Simulation summary

r2SCAN meta-GGA predicts that Sc2MgPt4In (P4/mmm, No. 123) has a volume-specific absorption cross-section σ_abs/V of a small sphere in H₂O (400–700 nm) of 30 μm²/μm³ and a volume-specific absorption cross-section σ_abs/V of a small sphere in H₂O (700–1350 nm) of 3.1 μm²/μm³. r2SCAN+rVV10 predicts that hexagonal pentatitanium trisilicide (10-10)/orthorhombic disilicon dinitride oxide (110) has a shortest nearest-neighbour distance across the interface of 2.12 angstrom and an interface dipole potential of -0.54 eV. r2SCAN meta-GGA gives Hf4C2BiSb (P-6m2) a reflectance at 450 nm of 44 %, a reflectance at 550 nm of 51 %, a reflectance at 633 nm of 57 % and a reflectance at 650 nm of 58 %. DFT (PBEsol) predicts that Sc6ZrTe9 (P-31m) has a modulus of elasticity in shear of 33 GPa and a Young's modulus of 82 GPa. r2SCAN with HSE06 band edges predicts that a substitutional carbon impurity at the nitrogen site in ordered ZnGe0.5Si0.5N2 (P21, No. 4) (site 2a at 0.44 0.87 0.39) has a ZPL position for electron capture by a center of charge 0 of 2.36 eV, a reorganisation energy λ for electron capture by a centre of charge 0 of 0.56 eV, a mean phonon energy of the q → q − 1 electron-capture transition with q = 0 of 64 meV, a S (Huang–Rhys, lower bound) for e⁻ capture at q = 0 of 8.7, a classical electron capture barrier for charge state 0 of 1.47 eV and a photoluminescence peak energy for radiative recombination of a conduction-band electron with the defect in charge state 0 of 1.80 eV. HSE06 hybrid DFT predicts that a vacancy–aluminum defect pair (V_N–Al_Si) in sinoite (disilicon dinitride oxide) (remark: Al_Si–v_N can rearrange into a lower defect; v_N(0) can rearrange into a lower defect; v_N can rearrange into a lower defect) has a binding energy of the complex for Al_Si′ + V_N^× -> (Al_Si-V_N)′ (> 0 is attractive) of 0.57 eV. r2SCAN meta-GGA predicts that Ti4RhAu (P4/mmm, No. 123) has an atomic volume of 16.1 Å^3/atom. r2SCAN+rVV10 predicts that NaBiMnSe3 (P21/m, No. 11) has a magnitude of the Mn spin magnetic moment with spin-orbit coupling of 4.11 μ_B. r2SCAN meta-GGA predicts that Y2PdGeSi (C2/m, No. 12) has an average partial charge on yttrium by Bader partitioning of 1.61 e, an average partial charge on palladium by Bader partitioning of -1.06 e, an average partial charge on germanium by Bader partitioning of -1.58 e and an average partial charge on silicon by Bader partitioning of -0.59 e. r2SCAN meta-GGA predicts that Nb2CoRh (P4/mmm, No. 123) has an EFG tensor eigenvalue Vzz for Nb of -0.70 ×10²¹ V/m², an asymmetry parameter of the electric field gradient at Nb of 0.00, a magnitude of the Nb quadrupole coupling constant of 5.44 MHz, a position of the highest-frequency peak in the niobium NQR spectrum of 0.906 MHz, an EFG tensor eigenvalue Vzz for Co of -1.10 ×10²¹ V/m² and an asymmetry parameter of the electric field gradient at Co of 0.00. r2SCAN meta-GGA predicts that La2TiCuAs2O2 (P-4m2, No. 115) (remark: metallic, and in good metals electrons carry most of the heat) has a ratio of bulk to shear moduli (K/G) of 1.89, a vl of 4.81 km/s, a S-wave velocity VS of 2.68 km/s, an average speed of sound of 2.98 km/s, a ΘD of 333 K and a κ_min of 0.80 W/(m K). r2SCAN meta-GGA predicts that the (001) surface of Fe8N (I4/mmm) (ending in half a plane of Fe over 2 Fe) has a vacuum work function of 3.85 eV. Boltzmann equation in r2SCAN predicts that SrZnAsF (P4/nmm) has a wave-like tunneling fraction of the lattice thermal conductivity at 300 K from the Boltzmann transport equation with r2SCAN of 4.00 %, a κL,max/κL,min at 300 K (r2SCAN, BTE) of 1.63, a 300 K lattice thermal conductivity (LTC) in the lowest-κ direction from r2SCAN Boltzmann transport calculations of 2.99 W/(m K), a mean relative spectral width of the phonon modes at 300 K from Boltzmann transport theory at the r²SCAN level of 2.20 %, a mean κ_lat at T = 300 K obtained by solving the phonon Boltzmann equation with r2SCAN force constants of 4.24 W/(m K) and a r²SCAN κl,avg at T = 300 K and grain size d = 20 nm of 2.08 W/(m K). r2SCAN+rVV10 predicts that C6H6N4S4 (C2/c) has a ΔE_hull of 284 meV/atom, an E_coh per atom of 4.48 eV/atom and a calculated density of 1.76 g/cm^3. SevenNet-l3i5 (machine-learned potential) gives a substitutional hafnium impurity at the tantalum site in Ti5Ta (P-62m, No. 189) (1 in 6) an energy of substitution of -0.19 eV. PET-MAD-S 1.6 (machine-learned potential) predicts that a substitutional phosphorus impurity at the carbon site in Mg2Ti4CN (P-3m1, No. 164) (1 in 4) has an energy of substitution of 0.97 eV.